At the PBEsol+U level, MgNiP₂O₇ (C2) (remark: signs depend on the cell's orientation) shows a d34 coefficient of 2.8 pC/N and a d36 coefficient of 4.2 pC/N.
According to r2SCAN+rVV10 and r2SCAN, BaSrMgAs₂ (Cmc2₁) (remark: signs depend on the cell's orientation) has a d15 coefficient of 1.7 pC/N, a d24 coefficient of 12.1 pC/N, a d31 coefficient of 0.5 pC/N, a d32 coefficient of 13.6 pC/N and a d33 coefficient of -19.7 pC/N.
According to DFT-r2SCAN, InTaO4 (I41md) (remark: signs depend on the cell's orientation) has a d15 coefficient of 1.5 pC/N, a d31 coefficient of -0.1 pC/N and a d33 coefficient of -1.3 pC/N.
At the DFT-r2SCAN level, TaRhGe (F4̄3m) (remark: signs depend on the cell's orientation) shows a d14 coefficient of 0.3 pC/N.
According to r2SCAN+U and HSE06, ZnFeSnF6 (C2) (remark: signs depend on the cell's orientation) has a d34 coefficient of 31.2 pC/N and a d36 coefficient of -16.6 pC/N.
At the DFT-r2SCAN level, MgIn₂TiO₆ (R3) (remark: signs depend on the cell's orientation) shows a d11 coefficient of -3.5 pC/N, a d14 coefficient of 6.7 pC/N, a d15 coefficient of -11.5 pC/N, a d22 coefficient of -2.5 pC/N, a d31 coefficient of -0.1 pC/N and a d33 coefficient of -7.8 pC/N.
At the DFT-r2SCAN level, Ta₂RuPtSn₂ (I4̄2d) (remark: signs depend on the cell's orientation) shows a d14 coefficient of 9.9 pC/N and a d36 coefficient of 10.9 pC/N.
At the r2SCAN+rVV10 and r2SCAN level, In₅P₃S₃ (Pmm2) (remark: signs depend on the cell's orientation) shows a d15 coefficient of -4.2 pC/N, a d24 coefficient of -16.6 pC/N, a d31 coefficient of 1.1 pC/N, a d32 coefficient of -2.0 pC/N and a d33 coefficient of 0.9 pC/N.